{"formula": "copper zirconium ruthenium oxide Cu2ZrRuO6", "sg": "#4", "xc": "r²SCAN", "unit-cell volume [Å³]": 222.4, "number of atoms in the cell": 20}
{"formula": "rock salt AlAs", "xc": "PET-MAD-S 1.6 (machine-learned potential)", "unit-cell volume (Z = 4) [Å³]": 146.5}
{"formula": "barium strontium calcium selenide BaSr2CaSe4", "sg": "#10", "xc": "HSE", "unit-cell volume [Å³]": 249.5, "number of formula units Z": 1}
{"formula": "rubidium lithium oxide RbLi5O6", "sg": "#44", "xc": "MACE-MPA-0 (machine-learned potential)", "unit-cell volume [Å³]": 295.6, "number of formula units Z": 2}
{"formula": "gadolinium nickel silicide GdNiSi", "sg": "#129", "xc": "GGA-PBEsol", "unit-cell volume (6 atoms) [Å³]": 104.8, "volume per atom [Å³]": 17.47}
{"formula": "sodium niobium oxide NaNbO3", "sg": "#38", "xc": "SevenNet-0+D3(BJ) (machine-learned potential)", "unit-cell volume [Å³]": 128.3, "number of formula units Z": 2, "volume per atom [Å³]": 12.83}
{"formula": "Pt-Rh compound Pt5Rh3", "sg": "#166", "xc": "GGA-PBEsol", "unit-cell volume (hexagonal axes, 24 atoms) [Å³]": 346.9, "volume per atom [Å³]": 14.45}
{"formula": "lithium cadmium scandium telluride LiCd2ScTe4", "sg": "#121", "xc": "PET-OMAD-S (machine-learned potential)", "unit-cell volume (16 atoms) [Å³]": 533.1}
{"formula": "OsC3O3I2", "sg": "C2/m", "xc": "r²SCAN+D3", "unit-cell volume (Z = 4) [Å³]": 790.6, "volume per atom [Å³]": 21.96}
{"formula": "ZnSe", "sg": "Fm-3m", "xc": "GGA-PBEsol", "unit-cell volume (8 atoms) [Å³]": 146.4}
{"formula": "La-Ce-Y-Ag compound LaCeY6Ag4", "sg": "#139", "xc": "MACE-MPA-0 (machine-learned potential)", "unit-cell volume (Z = 2) [Å³]": 655.2}
{"formula": "tantalum vanadium sulfide TaV4S8", "sg": "#12", "xc": "PET-OMat-S (machine-learned potential)", "remark": "doubtful: it relaxed to a cell whose proportions differ from the given one's by over 8%", "unit-cell volume (Z = 2) [Å³]": 442.3}
{"formula": "rock-salt LaTe", "sg": "Fm-3m", "xc": "r²SCAN", "unit-cell volume [Å³]": 273.2, "number of formula units Z": 4}
{"formula": "copper tin oxide CuSnO2", "sg": "#99", "xc": "DFT-LDA", "unit-cell volume [Å³]": 58.21, "number of atoms in the cell": 4}
{"formula": "K3RbSeTe4", "sg": "Imm2", "xc": "GGA-PBE", "unit-cell volume [Å³]": 1563, "number of atoms in the cell": 36}
{"formula": "Mg2SeTe", "sg": "P4/mmm", "xc": "vdW-DF2", "unit-cell volume [Å³]": 103.7, "number of formula units Z": 1}
{"formula": "TaSeS", "sg": "P3m1", "xc": "vdW-DF3-opt2", "unit-cell volume (Z = 1) [Å³]": 60.81, "volume per atom [Å³]": 20.27}
{"formula": "Ge2N4Si", "sg": "#160", "xc": "SevenNet-0 (machine-learned potential)", "unit-cell volume (hexagonal axes) [Å³]": 404.6, "number of atoms in the cell": 42}
{"formula": "AuN3Si2", "sg": "#36", "xc": "PET-OMat-S+D3(BJ) (machine-learned potential)", "unit-cell volume [Å³]": 267.0, "number of atoms in the cell": 24}
{"formula": "La-Co-Al compound LaCoAl6", "sg": "#123", "xc": "r²SCAN", "unit-cell volume (8 atoms) [Å³]": 148.1, "volume per atom [Å³]": 18.52}
{"formula": "barium tantalum oxide Ba4Ta2O9", "sg": "#174", "xc": "r²SCANh", "unit-cell volume (Z = 3) [Å³]": 779.4}
{"formula": "Mn-Co-Ga compound MnCoGa", "sg": "#107", "xc": "HSE", "remark": "doubtful", "unit-cell volume [Å³]": 81.52, "number of atoms in the cell": 6}
{"formula": "fcc Rh", "xc": "PW91", "unit-cell volume [Å³]": 56.47, "number of atoms in the cell": 4}
{"formula": "Ag2YInI6", "sg": "R3", "xc": "HSE", "unit-cell volume (hexagonal axes) [Å³]": 1157, "number of formula units Z": 3, "volume per atom [Å³]": 38.57}